With r²SCAN+D3(BJ)-ATM, we obtain for SrCuGe (P63/mmc) (+0.8% biaxial strain in the (11-20) plane) a density of states within about 0.2 eV of the Fermi level of 0.707 states/eV per atom, an energy relative to the unstrained cell of 0.916 meV/atom and a mean in-plane stress, positive in tension of 0.789 GPa.
Calculations on Mn3Sb(PO4)6 (R3) with r²SCAN+U yield a plasma frequency of 0.37 eV, a rms Fermi velocity of 0.40 ×10⁵ m/s, a resistivity times mean free path of 162 ×10⁻¹⁶ Ω m², a lowest plasma frequency of 0.28 eV, a highest plasma frequency of 0.50 eV and a resistivity times mean free path along best axis of 95.8 ×10⁻¹⁶ Ω m².
With r²SCAN, we obtain for HfMoW2Si4 (Pmmm) a formation energy of 0.03 eV/atom.
With r²SCAN+U, we obtain for FeSn2F11 (Ibam) a volume of 12.9 Å³/atom.